Simulation summary

Task: estimate the r2SCAN meta-GGA result for AgCuMgSiS4 in Pc.
Answer: density 3.64 g/cm³, energy above competing phases 22 meV/atom and cohesive energy 3.93 eV/atom

Task: estimate the r2SCAN meta-GGA result for Ga3AsSb2 in P-3m1.
Answer: density 6.613 g/cm³, mean distance to the nearest neighbour 2.742 Å, lattice constant a 3.880 Å, lattice constant c 10.16 Å and mean distance from the Ga site to its 6 nearest neighbours 2.813 Å

Task: estimate the r2SCAN meta-GGA result for In8P7As in Fmm2.
Answer: density 4.820 g/cm³, mean distance to the nearest neighbour 2.560 Å, lattice constant a 8.386 Å, lattice constant b 16.77 Å, lattice constant c 11.86 Å and mean distance from the In site to its 4 nearest neighbours 2.568 Å

Task: estimate the r2SCAN meta-GGA result for Ta8CoSi3 in Cmme.
Answer: density 13.87 g/cm³, energy above competing phases 31 meV/atom, cohesive energy 7.37 eV/atom and states at Fermi level 0.56 per eV per atom

Q: What does r2SCAN meta-GGA give for AgCuPdF6 in P4_2nm?
A: The density is 5.47 g/cm³.

Q: What does r2SCAN+rVV10 give for amorphous Hf74Al18La8 oxide (remark: a learned potential made the glass)?
A: The density is 8.36 g/cm³.

Q: What does r2SCAN meta-GGA give for Pt5S5O3 in Cm?
A: The density is 8.542 g/cm³, the mean distance to the nearest neighbour is 2.181 Å, the lattice constant a is 12.44 Å, the lattice constant b is 6.612 Å, the lattice constant c is 5.811 Å and the β of the conventional cell is 105.6 °.

Q: What does r2SCAN+rVV10 give for chalcopyrite InGaSb2?
A: The density is 5.66 g/cm³, the energy above competing phases is 5 meV/atom and the cohesive energy is 3.02 eV/atom.

Q: What does DFT (PBEsol) give for ReRhSi3 in Pbcn?
A: The density is 8.86 g/cm³ and the energy above competing phases is 30 meV/atom.

Task: estimate the r2SCAN+rVV10 result for a-HfScSiON (29.8 at.% Hf, 7.9 at.% Sc, 2 at.% Si, 30.2 at.% O and 30.2 at.% N) (remark: a learned potential made the glass).
Answer: density 8.66 g/cm³

Q: What does r2SCAN meta-GGA give for ScAuSn in P-62m?
A: The density is 9.455 g/cm³, the mean distance to the nearest neighbour is 2.785 Å, the lattice constant a is 7.324 Å, the lattice constant c is 4.090 Å and the mean distance from the Sn site to its 10 nearest neighbours is 3.060 Å.

Task: estimate the r2SCAN+U result for NaVMo2O8 in C2/m.
Answer: density 3.74 g/cm³

Task: estimate the r2SCAN meta-GGA result for Lu6Ta3C8 in P-31m.
Answer: density 11.82 g/cm³, energy above competing phases 39 meV/atom, cohesive energy 7.11 eV/atom and states at Fermi level 0.23 per eV per atom

Task: estimate the DFT (PBEsol) result for MgPb2HgSe4 in I-42m.
Answer: density 6.041 g/cm³, mean distance to the nearest neighbour 2.688 Å, lattice constant a 6.311 Å, lattice constant c 13.18 Å and mean distance from Pb to its 4 nearest neighbours 2.921 Å

Q: What does r2SCAN meta-GGA give for La2Rh4GeP3 in P-4m2?
A: The density is 8.20 g/cm³.

Q: What does r2SCAN+U give for CsCuO in Cmcm?
A: The density is 4.53 g/cm³ and the energy above competing phases is -55 meV/atom.

Q: What does r2SCAN+rVV10 give for a-(Ga0.91In0.09)2O3 (remark: a learned potential made the glass)?
A: The density is 5.471 g/cm³, the Young's modulus is 124.507 GPa, the mean coordination of the cations is 4.742, the mean bond length is 1.925 Å and the formation energy is -1.982 eV/atom.

Q: What does rev-vdW-DF2 give for PdGeS3 in Pmma?
A: The density is 4.27 g/cm³ and the energy above competing phases is 6 meV/atom.
In the lab, PdGeS3 (monoclinic) shows a density of 4.298 g/cm³ (X-ray density).

Task: estimate the r2SCAN meta-GGA result for Ca2Ir2Al in C2/c.
Answer: density 7.83 g/cm³, energy above competing phases -40 meV/atom, cohesive energy 5.08 eV/atom and states at Fermi level 0.48 per eV per atom

Task: estimate the r2SCAN meta-GGA result for InGa2AlO6 in P-1.
Answer: density 5.67 g/cm³, energy above competing phases 40 meV/atom and cohesive energy 5.17 eV/atom

Task: estimate the r2SCAN+rVV10 result for amorphous Al43Si34Y23 oxide (remark: a learned potential made the glass).
Answer: density 3.40 g/cm³

Q: What does r2SCAN meta-GGA give for Ag5Cu2Au in Amm2?
A: The density is 11.19 g/cm³, the mean distance to the nearest neighbour is 2.698 Å, the lattice constant a is 5.852 Å, the lattice constant b is 5.828 Å and the lattice constant c is 15.03 Å.

Task: estimate the r2SCAN meta-GGA result for ErScAl in I4/mmm.
Answer: density 5.33 g/cm³, energy above competing phases 65 meV/atom and states at Fermi level 0.57 per eV per atom

Q: What does r2SCAN+U give for Ba2Fe2As4O11 in I4/mcm?
A: The density is 4.67 g/cm³ and the energy above competing phases is -21 meV/atom.